[r²SCAN] CoCrSb [Pnma] (remark: doubtful): volume of the conventional unit cell (Z = 4) = 196.8 Å³
[HSE06+D3(BJ)] Ca2HFCl2 [P-4m2]: unit-cell volume (Z = 1) = 97.73 Å³, volume per atom = 16.29 Å³